First-principles data

triclinic Sc<sub>5</sub>Hf<sub>2</sub>Zr<sub>5</sub> intermetallic [P-1, no. 2] by DFT (r2SCAN) => minimum Hf–Zr interatomic distance 3.13 Å, nearest-neighbour Zr–Zr distance 3.15 Å, nearest-neighbour Sc–Sc distance 3.17 Å, minimum Sc–Zr interatomic distance 3.17 Å
tetragonal yttrium scandium magnesium carbide (Y<sub>2</sub>ScMgC) [P4/mmm, no. 123] by DFT (r2SCAN) => minimum Sc–C interatomic distance 2.27 Å, minimum Y–C interatomic distance 2.52 Å, minimum Y–Mg interatomic distance 3.39 Å
orthorhombic magnesium nickel arsenide (Mg<sub>3</sub>Ni<sub>4</sub>As<sub>4</sub>) [Immm, no. 71] by DFT (r2SCAN) => minimum Ni–As interatomic distance 2.36 Å, minimum Mg–As interatomic distance 2.76 Å
orthorhombic CaCuGe<sub>2</sub>SiSr [Fmmm, no. 69] by DFT (r2SCAN) => minimum Cu–Si interatomic distance 2.33 Å, minimum Cu–Ge interatomic distance 2.36 Å, minimum Ca–Si interatomic distance 3.26 Å, minimum Sr–Cu interatomic distance 3.26 Å
monoclinic C<sub>13</sub>H<sub>23</sub>BrO [P2<sub>1</sub>, no. 4] by r²SCAN+rVV10 => minimum H–O interatomic distance 0.97 Å, minimum C–H interatomic distance 1.09 Å, minimum C–O interatomic distance 1.43 Å, nearest-neighbour C–C distance 1.51 Å, minimum C–Br interatomic distance 2.02 Å
Ti2AuC [R-3m] by DFT (r2SCAN) => minimum Ti–C interatomic distance 2.12 Å, minimum Ti–Au interatomic distance 2.85 Å
trigonal BaMgAu<sub>2</sub>Ga<sub>2</sub> intermetallic [P-3m1, no. 164] by DFT (r2SCAN) => minimum Au–Ga interatomic distance 2.60 Å, minimum Mg–Au interatomic distance 2.92 Å, minimum Ba–Ga interatomic distance 3.56 Å
Sr2MnSnSe5 [Cmc21] by r²SCAN+rVV10 => minimum Mn–Se interatomic distance 2.44 Å, minimum Sn–Se interatomic distance 2.64 Å, minimum Sr–Se interatomic distance 3.03 Å
monoclinic I<sub>2</sub>O<sub>2</sub>Pb<sub>2</sub>Zn [C2/m, no. 12] by r²SCAN+rVV10 => minimum Zn–O interatomic distance 1.89 Å, minimum Pb–O interatomic distance 2.35 Å, minimum Zn–I interatomic distance 3.07 Å
cubic gold indium chromium sulfide (AuInCr<sub>4</sub>S<sub>8</sub>) [F-43m, no. 216] by DFT (r2SCAN) => minimum Cr–S interatomic distance 2.38 Å, minimum Au–S interatomic distance 2.45 Å, minimum In–S interatomic distance 2.46 Å
rhombohedral B<sub>2</sub>GeMnO<sub>6</sub> [R-3, no. 148] by r²SCAN+U => minimum B–O interatomic distance 1.38 Å, minimum Ge–O interatomic distance 1.89 Å, minimum Mn–O interatomic distance 2.22 Å
tetragonal ordered SrZn<sub>2</sub>Ga<sub>0.5</sub>Al<sub>1.5</sub> [P-4m2, no. 115] by DFT (r2SCAN) => minimum Zn–Al interatomic distance 2.59 Å, minimum Zn–Ga interatomic distance 2.63 Å, minimum Sr–Zn interatomic distance 3.31 Å
monoclinic silver nickel rhodium oxide (Ag<sub>3</sub>Ni<sub>2</sub>RhO<sub>6</sub>) [C2/m, no. 12] by r²SCAN+U => minimum Rh–O interatomic distance 2.00 Å, minimum Ni–O interatomic distance 2.02 Å, minimum Ag–O interatomic distance 2.37 Å
orthorhombic yttrium copper germanide (Y<sub>3</sub>Cu<sub>4</sub>Ge<sub>4</sub>) [Immm, no. 71] by DFT (r2SCAN) => minimum Cu–Ge interatomic distance 2.32 Å, minimum Y–Ge interatomic distance 3.05 Å, minimum Y–Cu interatomic distance 3.08 Å
monoclinic GeSb<sub>2</sub>TeY<sub>4</sub> [P2/m, no. 10] by r²SCAN+rVV10 => minimum Y–Ge interatomic distance 2.94 Å, minimum Y–Sb interatomic distance 3.02 Å, minimum Y–Te interatomic distance 3.08 Å
orthorhombic Ti<sub>3</sub>Pd<sub>5</sub> intermetallic [Ibam, no. 72] by DFT (r2SCAN) => minimum Ti–Pd interatomic distance 2.61 Å